First-principles data

1. RaYF₅ [C2/c]: DFT (r2SCAN) effective electron mass at 18° to the [101̄] direction 0.54 m₀, m_e* along b 0.56 m₀, effective electron mass at 2° to the [101] direction 0.62 m₀
2. CaYAgS₃ [C2/m]: DFT (r2SCAN) m_e* along b 0.35 m₀, effective electron mass in the c direction 0.35 m₀, electron effective mass m* parallel to the reciprocal axis a* 1.1 m₀
3. Os₂Ge₃ [Pbcn]: DFT (r2SCAN) effective electron mass in the c direction 0.21 m₀, m_e* along b 0.82 m₀, m_e*[100] 2.9 m₀
4. Sr₂YReO₆ [P2₁/c]: DFT (r2SCAN) m_e* at 3° from the ab-plane normal 1.0 m₀, m_e* along b 1.8 m₀, electron effective mass at 3° from the a axis 1.8 m₀
5. Rb2Ag2BaCl6 [C2/m]: r2SCAN+rVV10 electron effective mass at 3° from the normal to the bc plane 0.42 m₀, m_e* along b 0.52 m₀, electron mass 3° off the c-axis 0.59 m₀
6. Li₃Fe₂TiO₆ [P1̄]: r2SCAN+U electron effective mass at 2° from the a axis 3.3 m₀, electron effective mass at 4° from the normal to the ac plane 13 m₀
7. CsLaCuCl₅ [C2/c]: r2SCAN+rVV10 effective electron mass in the c direction 38 m₀
8. MgFeAlO4 [P4122]: r2SCAN+U effective electron mass in the c direction 3.8 m₀